First-principles data

- tetragonal Ge1 Pt1 Si2 Sr1 in #107: DFT-r2SCAN absorption cross section per unit volume of a small sphere in water from 400 to 700 nm 15 μm²/μm³, absorption cross section per unit volume of a small sphere in water from 700 to 1350 nm 5.2 μm²/μm³
- orthorhombic Cu2 Ga3 Hf2 in #63: DFT-r2SCAN absorption cross section per unit volume of a small sphere in water from 400 to 700 nm 14 μm²/μm³, absorption cross section per unit volume of a small sphere in water from 700 to 1350 nm 5.4 μm²/μm³
- orthorhombic Ca1 In5 in #65: DFT-r2SCAN absorption cross section per unit volume of a small sphere in water from 400 to 700 nm 7.3 μm²/μm³, absorption cross section per unit volume of a small sphere in water from 700 to 1350 nm 1.7 μm²/μm³
- Cr2NiIr2 in C2/m: DFT-r2SCAN absorption cross section per unit volume of a small sphere in water from 400 to 700 nm 8.5 μm²/μm³, absorption cross section per unit volume of a small sphere in water from 700 to 1350 nm 2.3 μm²/μm³
- tetragonal Al1 Ir1 Pt1 Zn1 in #99: DFT-r2SCAN absorption cross section per unit volume of a small sphere in water from 400 to 700 nm 20 μm²/μm³, absorption cross section per unit volume of a small sphere in water from 700 to 1350 nm 5.5 μm²/μm³
- Sc5Au2Sb in I4/mcm: DFT-r2SCAN absorption cross section per unit volume of a small sphere in water from 400 to 700 nm 20 μm²/μm³, absorption cross section per unit volume of a small sphere in water from 700 to 1350 nm 6.5 μm²/μm³
- tetragonal Ag4 La5 Zn1 in #123: DFT-r2SCAN absorption cross section per unit volume of a small sphere in water from 400 to 700 nm 26 μm²/μm³, absorption cross section per unit volume of a small sphere in water from 700 to 1350 nm 6.8 μm²/μm³
- rhombohedral Bi2 Pd1 Pt2 in #166: DFT-r2SCAN absorption cross section per unit volume of a small sphere in water from 400 to 700 nm 18 μm²/μm³, absorption cross section per unit volume of a small sphere in water from 700 to 1350 nm 3.7 μm²/μm³
- cubic Cu1 Fe1 Hf2 in #225: DFT-r2SCAN absorption cross section per unit volume of a small sphere in water from 400 to 700 nm 17 μm²/μm³, absorption cross section per unit volume of a small sphere in water from 700 to 1350 nm 6.6 μm²/μm³
- orthorhombic Ag2 Ca1 Ga1 Zn1 in #44: DFT-r2SCAN absorption cross section per unit volume of a small sphere in water from 400 to 700 nm 25 μm²/μm³, absorption cross section per unit volume of a small sphere in water from 700 to 1350 nm 3.7 μm²/μm³
- tetragonal Si3 Sr2 Zn5 in #99: DFT-r2SCAN absorption cross section per unit volume of a small sphere in water from 400 to 700 nm 10 μm²/μm³, absorption cross section per unit volume of a small sphere in water from 700 to 1350 nm 7.0 μm²/μm³
- Ca2Pt2GaGe3 in Cm: DFT-r2SCAN absorption cross section per unit volume of a small sphere in water from 400 to 700 nm 17 μm²/μm³, absorption cross section per unit volume of a small sphere in water from 700 to 1350 nm 7.9 μm²/μm³
- HfNbCAs in P63mc: DFT-r2SCAN absorption cross section per unit volume of a small sphere in water from 400 to 700 nm 14 μm²/μm³, absorption cross section per unit volume of a small sphere in water from 700 to 1350 nm 4.7 μm²/μm³
- tetragonal Ag1 Au2 Bi1 in #123: DFT-r2SCAN absorption cross section per unit volume of a small sphere in water from 400 to 700 nm 16 μm²/μm³, absorption cross section per unit volume of a small sphere in water from 700 to 1350 nm 3.9 μm²/μm³
- cubic Co1 Ge1 Sn1 in #216: DFT-r2SCAN absorption cross section per unit volume of a small sphere in water from 400 to 700 nm 15 μm²/μm³, absorption cross section per unit volume of a small sphere in water from 700 to 1350 nm 7.1 μm²/μm³
- tetragonal La3 Sn12 Y1 in #123: DFT-r2SCAN absorption cross section per unit volume of a small sphere in water from 400 to 700 nm 13 μm²/μm³, absorption cross section per unit volume of a small sphere in water from 700 to 1350 nm 2.9 μm²/μm³